Calculated properties

* In₃Rh₂Y₃ in P6̄2m: r2SCAN energy above hull 42 meV/atom, cohesive energy 4.57 eV/atom, states at Fermi level 0.55 per eV per atom, unenhanced Sommerfeld coefficient 10.40 mJ/(mol K²), density 7.45 g/cm³
* Pt₃Ta₂V in Pmma: r2SCAN energy above hull 0.0 meV/atom, cohesive energy 6.96 eV/atom, states at Fermi level 0.50 per eV per atom, unenhanced Sommerfeld coefficient 7.02 mJ/(mol K²), density 17.67 g/cm³, formation energy with spin-orbit coupling -0.691 eV/atom